Simulation summary

formula  symmetry  method  result
GdGaO2  C2/m  DFT-r2SCAN  unit cell volume (Z = 8) 517.4 Å³; volume per atom 16.17 Å³
TiCoZnSb2  Cm  r²SCAN+rVV10  unit cell volume 3198 Å³; number of formula units Z 32
MgZnO2  I41/amd  r²SCAN+rVV10  unit cell volume 151.0 Å³; number of atoms in the cell 16
PbSb2O6-type strontium metaantimonate  -  DFT-PBEsol  unit cell volume (Z = 1) 131.1 Å³; volume per atom 14.56 Å³
ZnBe7O8  Cmc21  DFT-r2SCAN  unit cell volume 472.3 Å³; number of atoms in the cell 64
CsBa2ReO6  P21/c  DFT-r2SCAN  unit cell volume (40 atoms) 699.6 Å³
NaInSTe  Pmm2  PET-OMAD-S (machine-learned potential)  unit cell volume (Z = 3) 289.5 Å³
TiRu6Rh  Fm-3m  PET-OMat-S (machine-learned potential)  unit cell volume 449.1 Å³; number of atoms in the cell 32
Na6OTe2  P-3m1  PBEsol+D4  unit cell volume (Z = 1) 203.9 Å³
Hg3AsS4Cl  P63mc  DFT-r2SCAN  unit cell volume 452.5 Å³; number of atoms in the cell 18
RbCa2PuCl8  P2/m  r²SCAN+rVV10  unit cell volume 362.4 Å³; number of formula units Z 1
cubic La2O3  Ia-3  DFT-PBEsol  unit cell volume (80 atoms) 1434 Å³
Si5C3Ge2  Imm2  PET-OMat-S (machine-learned potential)  unit cell volume (20 atoms) 277.9 Å³; volume per atom 13.90 Å³
CSn2N4  Pm  DFT-PBEsol  unit cell volume 176.1 Å³; number of formula units Z 2; volume per atom 12.58 Å³
Zr5Te4  I4/m  SevenNet-l3i5 (machine-learned potential)  unit cell volume (Z = 2) 461.0 Å³
La2Cu2GeGa  P-6m2  DFT-r2SCAN  unit cell volume (Z = 1) 134.4 Å³; volume per atom 22.40 Å³
Zr4ZnGaC2  P-6m2  SevenNet-l3i5 (machine-learned potential)  unit cell volume (Z = 1) 136.9 Å³
YGa3  Pm-3m  DFT-r2SCAN  unit cell volume (4 atoms) 76.60 Å³
hafnium silicon selenide  P4/nmm  DFT (LDA)  unit cell volume (Z = 2) 103.4 Å³
Ta3Mo5  I4mm  EAM (force field)  unit cell volume (16 atoms) 261.8 Å³
Cs2PF6  Fm-3m  DFT-PBEsol  unit cell volume (36 atoms) 715.8 Å³
MoPd2  I4/mmm  optB88-vdW  unit cell volume 91.58 Å³; number of atoms in the cell 6
Ge2Sn  I41/amd  DFT-r2SCAN  unit cell volume 322.0 Å³; number of atoms in the cell 12
In4TeSeS2  R3m  DFT (LDA)  unit cell volume (hexagonal axes, 24 atoms) 669.8 Å³